Computed values

formula, symmetry, functional, result
Ca4SiBr4, C2/m, r2SCAN+rVV10, hole mass along the b-axis 0.27 m0; hole eff. mass (10° from bc-plane normal) 8.5 m0; valence-band hole effective mass at an angle of 10° to c 13 m0
C2H18F6N8O2Si, P-1, r2SCAN+rVV10, effective mass of holes at 21° to the b-axis 3.1 m0; hole effective mass at 19° from the a axis 6.4 m0
orthorhombic InYSr₂Te₅, Cmc2₁, r2SCAN+rVV10, hole mass along the b-axis 0.76 m0; effective hole mass parallel to a 1.1 m0; hole effective mass along the c axis 2.3 m0
triclinic C₁₃H₁₂ClNO₂, P1̄, r2SCAN+rVV10, effective hole mass parallel to a 10 m0
triclinic C₂H₄CdN₈O₂, P1̄, r2SCAN+rVV10, hole effective mass at 10° from the a axis 1.6 m0; hole mass 16° off the (010) normal 3.4 m0
tetragonal Ag₂SrBaS₂F₂, P4mm, r2SCAN meta-GGA, effective hole mass parallel to the ab plane 0.82 m0; hole effective mass along the c axis 43 m0
LaNpN3, Pnma, r2SCAN meta-GGA, effective hole mass parallel to a 1.9 m0; hole mass along the b-axis 2.1 m0; hole effective mass along the c axis 2.3 m0
monoclinic UGaI₄, C2/m, r2SCAN+rVV10, hole mass along the b-axis 2.7 m0; valence-band hole effective mass at an angle of 3° to c 24 m0
BaMg2Zr2O7, I4/mmm, r2SCAN meta-GGA, effective hole mass parallel to the ab plane 1.2 m0
monoclinic OsBr₂Cl₆, P2₁/c, r2SCAN+rVV10, hole effective mass along the c axis 0.87 m0; hole mass along the b-axis 1.1 m0
monoclinic LaZnB₅O₁₀ (lanthanum zinc pentaborate), P2₁/c, r2SCAN meta-GGA, hole mass along the b-axis 11 m0; hole eff. mass (5° from bc-plane normal) 14 m0; valence-band hole effective mass at an angle of 5° to c 30 m0
CaCo(SO4)2, C2/m, r2SCAN+U, hole mass along the b-axis 21 m0; hole effective mass at 8° from the a axis 26 m0; hole effective mass mh* at 8° from the (001) normal 45 m0
tetragonal Fe₂BaSe₄, I4/m, r2SCAN meta-GGA, effective hole mass parallel to the ab plane 3.9 m0; hole effective mass along the c axis 0.65 m0
orthorhombic Cd₂BaS₃, Cmc2₁, r2SCAN+rVV10, hole effective mass along the c axis 0.52 m0; hole mass along the b-axis 1.5 m0; effective hole mass parallel to a 4.3 m0
AcSeS, P21/c, r2SCAN+rVV10, hole effective mass along the c axis 0.12 m0; hole mass along the b-axis 0.24 m0; effective hole mass parallel to a 12 m0
FePO4, P-1, r2SCAN+U, hole effective mass mh* at 11° from the (001) normal 3.1 m0; hole mass 17° off [11̄0] 8.7 m0; hole mass 13° off [110] 17 m0